Simulation summary

At the GFN1-xTB (tight binding) level, hexagonal W2S3Se (P-6m2) (remark: doubtful: it relaxed to a cell whose proportions differ from the given one's by over 8%) shows a volume of the conventional unit cell (12 atoms) of 209.3 Å³.

According to SevenNet-l3i5 (machine-learned potential), orthorhombic InAl5N2As4 (Pmm2) (remark: doubtful: it relaxed to a cell whose proportions differ from the given one's by over 8%) has a volume of the conventional unit cell of 228.4 Å³ and a number of formula units Z of 1.

According to MACE-MPA-0 (machine-learned potential), trigonal CaCd2Sb2 (P-3m1) has a volume of the conventional unit cell of 148.4 Å³, a number of atoms in the cell of 5 and a volume per atom of 29.67 Å³.

According to DFT-PBEsol, orthorhombic Sr2ZnSb2 (Ibam) has a volume of the conventional unit cell of 618.0 Å³ and a number of atoms in the cell of 20.

According to rev-vdW-DF2, rhombohedral NbS2H (R3m) has a volume of the conventional unit cell (hexagonal axes, 12 atoms) of 178.2 Å³.

According to DFT (r2SCAN), Li3Pa3ZrSe8 (R-3m) has a volume of the conventional unit cell (hexagonal axes) of 1108 Å³ and a number of formula units Z of 3.

According to PET-OMAD-S (machine-learned potential), tetragonal Ti3Pb (I4/mmm) has a volume of the conventional unit cell (8 atoms) of 143.8 Å³ and a volume per atom of 17.98 Å³.

At the DFT-PBEsol level, trigonal Si2CGe (P3m1) shows a volume of the conventional unit cell of 242.8 Å³ and a number of atoms in the cell of 16.

According to DFT (r2SCAN), orthorhombic CaY3Au2 (Pmc21) has a volume of the conventional unit cell of 322.8 Å³ and a number of formula units Z of 2.

According to HSEsol, Cu3SbSe3 (Pnma) has a volume of the conventional unit cell of 566.4 Å³ and a number of atoms in the cell of 28.

At the r²SCAN+rVV10 level, cubic Ba3BiI3 (I4132) shows a volume of the conventional unit cell (56 atoms) of 2780 Å³.

According to DFT (r2SCAN), monoclinic CuMn2F6 (P21/c) has a volume of the conventional unit cell of 222.1 Å³ and a number of formula units Z of 2.